{"compound": "cubic ordered Mg0.25Hg0.75Te", "space_group": "P-43m", "system": "H_{i}, growth conditions giving the lowest defect formation energy", "method": "r2SCAN+rVV10 with HSE06 band edges", "defect formation energy ΔH_D,q (q = +1, E_F = E_V) [eV]": 1.09, "defect formation energy ΔH_D,q (q = 0, E_F = E_V) [eV]": 1.85, "defect formation energy ΔH_D,q (q = -1, E_F = E_V) [eV]": 2.96}
{"compound": "tetragonal ordered GaSb0.75As0.25", "space_group": "I-42m", "system": "Mn_{Ga}, growth conditions giving the lowest defect formation energy", "method": "r2SCAN+rVV10 with HSE06 band edges", "defect formation energy ΔH_D,q (q = -2, E_F = E_V) [eV]": 2.79}
{"compound": "Ga4AlSb5", "space_group": "R3m", "system": "interstitial H, in the growth that favours it most", "method": "r2SCAN+rVV10 with HSE06 band edges", "defect formation energy ΔH_D,q (q = +1, E_F = E_V) [eV]": 1.63, "defect formation energy ΔH_D,q (q = -1, E_F = E_V) [eV]": 2.18}
{"compound": "orthorhombic barium digermanate", "space_group": "Cmce", "system": "N_{O}, 8f (0, 0.17, 0.4), growth conditions giving the lowest defect formation energy", "method": "r2SCAN with HSE06 band edges", "defect formation energy ΔH_D,q (q = 0, E_F = E_V) [eV]": 3.01, "defect formation energy ΔH_D,q (q = -1, E_F = E_V) [eV]": 4.75}
{"compound": "tetragonal Ba3TiS5", "space_group": "I4/mcm", "system": "N_{S}, position 16l, fractional coordinates 0.15, 0.65, 0.35, optimal growth conditions for incorporating the defect", "method": "r2SCAN+rVV10 with HSE06 band edges", "defect formation energy ΔH_D,q (q = +1, E_F = E_V) [eV]": 2.55, "defect formation energy ΔH_D,q (q = -1, E_F = E_V) [eV]": 3.30}
{"compound": "Pr4Ga2O9", "space_group": "P21/c", "system": "Ga vacancy, site 4e at 0.28 0.69 0.87, in the growth that favours it most", "method": "r2SCAN with HSE06 band edges", "remark": "further charges may be stable", "defect formation energy ΔH_D,q (q = +1, E_F = E_V) [eV]": 2.59, "defect formation energy ΔH_D,q (q = 0, E_F = E_V) [eV]": 4.03, "defect formation energy ΔH_D,q (q = -1, E_F = E_V) [eV]": 6.42, "defect formation energy ΔH_D,q (q = -2, E_F = E_V) [eV]": 8.86, "defect formation energy ΔH_D,q (q = -3, E_F = E_V) [eV]": 11.07}
{"compound": "cubic magnesium indium sulfide", "space_group": "Fd-3m", "system": "V_{Mg}, growth conditions giving the lowest defect formation energy", "method": "r2SCAN with HSE06 band edges", "remark": "further charges may be stable", "defect formation energy ΔH_D,q (q = +4, E_F = E_V) [eV]": -2.30, "defect formation energy ΔH_D,q (q = +2, E_F = E_V) [eV]": -0.67, "defect formation energy ΔH_D,q (q = +1, E_F = E_V) [eV]": 0.98, "defect formation energy ΔH_D,q (q = 0, E_F = E_V) [eV]": 2.29, "defect formation energy ΔH_D,q (q = -2, E_F = E_V) [eV]": 3.87}
{"compound": "monoclinic CaAgSbTe3", "space_group": "P2_1/m", "system": "Ca_{Sb}, growth conditions giving the lowest defect formation energy", "method": "r2SCAN+rVV10 with HSE06 band edges", "defect formation energy ΔH_D,q (q = 0, E_F = E_V) [eV]": 0.39, "defect formation energy ΔH_D,q (q = -1, E_F = E_V) [eV]": 0.40}
{"compound": "monoclinic BeAs2", "space_group": "C2/c", "system": "Si_{As}, 8f (0.24, 0.31, 0.25), growth conditions giving the lowest defect formation energy", "method": "r2SCAN with HSE06 band edges", "defect formation energy ΔH_D,q (q = 0, E_F = E_V) [eV]": 1.55, "defect formation energy ΔH_D,q (q = -1, E_F = E_V) [eV]": 1.58}
{"compound": "SrCaF4", "space_group": "R-3m", "system": "Sr on Ca's site, in the growth that favours it most", "method": "r2SCAN with HSE06 band edges", "defect formation energy ΔH_D,q (q = 0, E_F = E_V) [eV]": 0.01}
{"compound": "orthorhombic BeSnAsP", "space_group": "I2_12_12_1", "system": "Cr_{Sn}, growth conditions giving the lowest defect formation energy", "method": "r2SCAN with HSE06 band edges", "remark": "further charges may be stable", "defect formation energy ΔH_D,q (q = 0, E_F = E_V) [eV]": 1.39, "defect formation energy ΔH_D,q (q = -1, E_F = E_V) [eV]": 2.06, "defect formation energy ΔH_D,q (q = -2, E_F = E_V) [eV]": 3.46, "defect formation energy ΔH_D,q (q = -3, E_F = E_V) [eV]": 5.45}
{"compound": "Cu2HgGeSeS3", "space_group": "Cm", "system": "N on S's site, site 2a at 0.89 0 0.75, in the growth that favours it most", "method": "r2SCAN with HSE06 band edges", "defect formation energy ΔH_D,q (q = 0, E_F = E_V) [eV]": 3.18, "defect formation energy ΔH_D,q (q = -1, E_F = E_V) [eV]": 3.23}
{"compound": "orthorhombic YAgSe2", "space_group": "P2_12_12_1", "system": "Y_{i}, growth conditions giving the lowest defect formation energy", "method": "r2SCAN with HSE06 band edges", "remark": "further charges may be stable; From another starting structure this defect rearranged the whole cell, so a lower form exists, its energies are upper limits, and its levels may be wrong", "defect formation energy ΔH_D,q (q = +3, E_F = E_V) [eV]": 0.04, "defect formation energy ΔH_D,q (q = +2, E_F = E_V) [eV]": 1.43, "defect formation energy ΔH_D,q (q = +1, E_F = E_V) [eV]": 3.19, "defect formation energy ΔH_D,q (q = 0, E_F = E_V) [eV]": 5.02}
{"compound": "brannerite-type cadmium metavanadate", "space_group": "C2/m", "system": "Vac_{V}, growth conditions giving the lowest defect formation energy", "method": "r2SCAN with HSE06 band edges", "defect formation energy ΔH_D,q (q = +1, E_F = E_V) [eV]": 4.87, "defect formation energy ΔH_D,q (q = 0, E_F = E_V) [eV]": 5.75, "defect formation energy ΔH_D,q (q = -1, E_F = E_V) [eV]": 7.07, "defect formation energy ΔH_D,q (q = -2, E_F = E_V) [eV]": 9.52, "defect formation energy ΔH_D,q (q = -4, E_F = E_V) [eV]": 15.78, "defect formation energy ΔH_D,q (q = -5, E_F = E_V) [eV]": 18.35}
{"compound": "tetragonal tin(II) oxysulfate", "space_group": "P-42_1c", "system": "Mn_{Sn}, Wyckoff site 8e at 0.01, 0.16, 0.13, growth conditions giving the lowest defect formation energy", "method": "r2SCAN with HSE06 band edges", "remark": "further charges may be stable", "defect formation energy ΔH_D,q (q = -1, E_F = E_V) [eV]": 4.65, "defect formation energy ΔH_D,q (q = -2, E_F = E_V) [eV]": 8.47, "defect formation energy ΔH_D,q (q = -3, E_F = E_V) [eV]": 11.70}
{"compound": "ε-Bi2O3", "space_group": "Pccn", "system": "Bi vacancy, in the growth that favours it most", "method": "r2SCAN with HSE06 band edges", "defect formation energy ΔH_D,q (q = +3, E_F = E_V) [eV]": 1.81, "defect formation energy ΔH_D,q (q = +2, E_F = E_V) [eV]": 2.13, "defect formation energy ΔH_D,q (q = +1, E_F = E_V) [eV]": 2.83, "defect formation energy ΔH_D,q (q = 0, E_F = E_V) [eV]": 3.92, "defect formation energy ΔH_D,q (q = -3, E_F = E_V) [eV]": 7.70}